Simulation summary

Q: What does vdW-DF give for La4Y4Sc (I4/mmm)?
A: The cell volume V (18 atoms) is 630.6 Å³ and the volume per atom is 35.04 Å³.

Q: What does r2SCAN+rVV10 give for ZrNi₄Cu (F4̄3m)?
A: The unit cell volume is 293.7 Å³ and the number of formula units Z is 4.

Task: estimate the DFT-PBEsol result for InAlAsSb (P4/mmm).
Answer: volume of the unit cell 92.14 Å³, number of formula units Z 1 and volume per atom 23.04 Å³

Q: What does SevenNet-0 (machine-learned potential) give for Ba₃Al₂SnO₈ (Cm)?
A: The cell volume V is 404.3 Å³ and the number of formula units Z is 2.

Q: What does DFT-HSE06 give for TlTaWO₆ (Ima2)?
A: The unit cell volume (36 atoms) is 564.8 Å³.

Q: What does r2SCAN+rVV10 give for Na₅BiS₄ (Immm)?
A: The unit cell volume is 482.6 Å³ and the number of atoms in the cell is 20.

Q: What does vdW-DF-cx give for LiZrRuSb (F4̄3m)?
A: The conventional cell volume is 265.1 Å³, the number of formula units Z is 4 and the volume per atom is 16.57 Å³.

Task: estimate the DFT-r2SCAN result for Mg₃Co₂Ru (P3̄m1).
Answer: volume of the conventional unit cell (Z = 1) 91.08 Å³